Simulation summary

formula; space group; case; theory; calculated bandgap [eV]
Fr2Ga2P2O; C2/m; on the lattice of Fr2Ga2As2O; PBEsol; 0.8